Computed values

formula	symmetry	system	theory	result
As1 Ru6 Ti5	-	(001)-oriented film, thickness: approx. 13 Å, indexing: ordered cell, substitution: Mn for outermost Ti	DFT-PBEsol	⟨d<sub>NN</sub>⟩ 2.528 Å; vertical height h between the lowest and highest atoms 10.74 Å; first-neighbor distance from a substitutional site to the film's host atoms 2.608 Å
orthorhombic Cu1 Se1	#59	constrained to the CuTe lattice	r2SCAN+D3(BJ)	⟨d<sub>NN</sub>⟩ 2.434 Å; Se-site bond length averaged over the 4 nearest neighbours 2.457 Å